DFT results

According to PET-OMAD-S (machine-learned potential), NbW<sub>6</sub>Mo<sub>5</sub> (Immm) has a unit cell volume of 376.1 Å³ and a number of atoms in the cell of 24. According to MACE-MPA-0 (machine-learned potential), K6OS2 (P-3m1) has a cell volume V of 248.1 Å³ and a number of atoms in the cell of 9. At the r2SCAN level, MgRu<sub>2</sub>O<sub>6</sub> (P4<sub>2</sub>/mnm) shows a unit cell volume of 191.2 Å³, a number of formula units Z of 2 and a volume per atom of 10.62 Å³. At the r2SCAN level, Mg<sub>3</sub>ZnGa<sub>4</sub> (C2/m) shows a unit cell volume (16 atoms) of 299.2 Å³ and a volume per atom of 18.70 Å³. According to r²SCAN+rVV10, Ca3PbPo4 (Pmmm) has a conventional cell volume (Z = 1) of 280.0 Å³. At the PBE+D3(BJ) level, antifluorite lithium selenide (Fm-3m) shows a unit cell volume (Z = 4) of 200.9 Å³ and a volume per atom of 16.74 Å³. According to r2SCAN, RbIn<sub>4</sub> (I4/mmm) has a volume of the unit cell of 309.9 Å³ and a number of atoms in the cell of 10. According to TM, Ga<sub>5</sub>N<sub>4</sub>P (R3m) has a volume of the unit cell (hexagonal axes, Z = 3) of 388.4 Å³. At the r²SCAN+rVV10 level, HfSbPS6 (No. 14) shows a unit cell volume of 941.8 Å³ and a number of formula units Z of 4. According to r2SCAN, RbRu2P2 (I4/mmm) has a unit cell volume of 214.7 Å³ and a number of atoms in the cell of 10. At the MACE-MPA-0 (machine-learned potential) level, Sr<sub>3</sub>Sc<sub>2</sub>Au<sub>2</sub>O<sub>5</sub>Se<sub>2</sub> (I4/mmm) shows a cell volume V of 480.5 Å³, a number of formula units Z of 2 and a volume per atom of 17.16 Å³. According to vdW-DF3-opt2, α-tin selenide has a cell volume V of 216.2 Å³ and a number of atoms in the cell of 8. At the PBEsol level, WMo<sub>2</sub>Ru<sub>5</sub> (Fmm2) shows a conventional cell volume of 451.6 Å³ and a number of formula units Z of 4. At the PBEsol level, La<sub>4</sub>BiSe<sub>2</sub>S (Fmmm) shows a unit cell volume (Z = 8) of 1834 Å³. At the PET-OMAD-S (machine-learned potential) level, lead selenide (P6<sub>3</sub>/mmc) shows a volume of the conventional unit cell (4 atoms) of 115.3 Å³. At the r2SCAN level, Fe<sub>4</sub>NiSb<sub>4</sub> (I4/m) shows a unit-cell volume of 338.0 Å³ and a number of formula units Z of 2.